Simulation summary

PbCu2O2 [I41/amd]; MACE-MPA-0 (machine-learned potential); cell volume: 308.7 Å³; number of atoms in the cell: 20
indium(III) nitride [P-6m2, hexagonal]; GGA-PBEsol; unit cell volume: 25.91 Å³; number of atoms in the cell: 2
Ga2Sb2S3Te3 [R-3m]; rVV10; unit cell volume (hexagonal axes): 777.2 Å³; number of formula units Z: 3
Sr<sub>2</sub>Bi<sub>2</sub>HfTa<sub>2</sub>O<sub>12</sub> [Pc, monoclinic]; r2SCAN+rVV10; cell volume: 517.2 Å³; number of atoms in the cell: 38
Fr<sub>3</sub>CsBrCl<sub>3</sub> [Amm2, orthorhombic]; HSE06; unit-cell volume (16 atoms): 753.8 Å³
Ti<sub>4</sub>Ni<sub>4</sub>In<sub>2</sub>BiSb [I-4, tetragonal]; LDA; cell volume: 400.0 Å³; number of atoms in the cell: 24; volume per atom: 16.67 Å³
FePt3Sb8 [P2/m]; r²SCAN; volume of the conventional unit cell (12 atoms): 278.0 Å³; volume per atom: 23.17 Å³
BaHfO<sub>2</sub>S [P4mm, tetragonal]; GGA-PBE; unit cell volume: 100.6 Å³; number of formula units Z: 1
LiLa<sub>2</sub>O<sub>3</sub>H [Immm, orthorhombic]; GGA-PBEsol; volume of the conventional unit cell (Z = 2): 169.1 Å³
MgScReN<sub>4</sub> [Imma, orthorhombic]; r²SCAN; unit-cell volume (28 atoms): 327.9 Å³
TaNbS<sub>4</sub> [P-6m2, hexagonal]; r2SCAN+D3(BJ); unit cell volume: 117.2 Å³; number of formula units Z: 1
Ni<sub>2</sub>AuIn<sub>2</sub> [P3m1, trigonal]; LDA; volume of the unit cell: 81.24 Å³; number of atoms in the cell: 5; volume per atom: 16.25 Å³